Calculated properties

[r2SCAN+U+rVV10] potassium molybdenum bromide K₃Mo₂Br₉ [P6₃/m, #176], (10-10) facet, terminated by half a plane of KBr over Br, from the bulk band edges: E_vac − E_VBM = 6.16 eV
[r2SCAN with HSE06 band edges] B4 O11 Sc2 Sr2 [P-1, #2], Oᵢ defect (remark: further charges may be stable): E_ZPL (electron capture, initial charge -1) = 4.15 eV, Franck–Condon shift for electron capture at charge -1 = 1.83 eV, average phonon energy ⟨ħω⟩ for electron trapping at a defect of charge -1 = 81 meV, lower limit of the Huang-Rhys parameter for electron capture at q = -1 = 22.4, classical nonradiative multiphonon (NMP) barrier for electron capture in charge state -1 = 0.73 eV, E_em (radiative e⁻ capture, initial charge -1) = 2.32 eV
[PET-OMAD-S (machine-learned potential)] iridium platinum germanide IrPtGe₄ [I4₁/amd, #141]: lowest Γ-point phonon frequency excluding acoustic modes (imaginary reported as negative) = 88.05 cm⁻¹
[r2SCAN meta-GGA] NaAlF4 [Cmcm]: volumetric mass density = 2.96 g cm⁻³, E_hull (compound itself excluded from the hull) = 2 meV per atom, E_coh = 4.97 eV per atom
[r2SCAN meta-GGA] BaSiB2Se6 [P1]: principal component of the electric field gradient at the barium site = 1.62 ×10²¹ V/m², EFG asymmetry (Ba) = 0.20, Ba NQCC (absolute value) = 9.26 MHz, highest ν_NQR(Ba) = 4.66 MHz, principal component of the electric field gradient at the silicon site = -0.87 ×10²¹ V/m², EFG asymmetry (Si) = 0.75
[r2SCAN meta-GGA] intermetallic Pr₃Sn [Pm-3m, #221]: real part of the dielectric function at 633 nm = -9.2, imaginary part of the dielectric function at 633 nm = 18
[r2SCAN meta-GGA] yttrium molybdenum aluminum carbide YMoAlC [Amm2, #38] (remark: the magnetic order is undecided): maximum local magnetic moment = 0.13 Bohr magnetons, μ_0M = 0.04 T, modulus of the electron spin polarization P(E_F) = 0.00 %, energy advantage of parallel spin alignment over the best alternative arrangement = 4 meV per magnetic atom
[r2SCAN meta-GGA] yttrium zirconium oxide Y₂ZrO₅ [Pnma, #62]: hole effective mass along the c axis = 1.1 mₑ, hole effective mass along [100] = 1.7 mₑ, hole eff. mass (b direction) = 1.9 mₑ